Calculated properties

BaCa3Mg8 (R3m, no. 160) by r2SCAN -> formation energy relative to the convex hull 16 meV per atom, E_coh 1.94 eV/atom, DOS at EF 0.73 per eV per atom, unenhanced Sommerfeld coefficient γ 20.5 mJ/(mol K²), crystal density 2.10 g/cc
L21 Ni2ScSn by r2SCAN -> entropy of lattice vibrations at 50 K 14.0 J/(mol K), entropy of lattice vibrations at 100 K 48.4 J/(mol K), entropy of lattice vibrations at 200 K 103.6 J/(mol K), entropy of lattice vibrations at 298 K 140.4 J/(mol K), entropy of lattice vibrations at 600 K 208.0 J/(mol K), entropy of lattice vibrations at 1000 K 258.8 J/(mol K)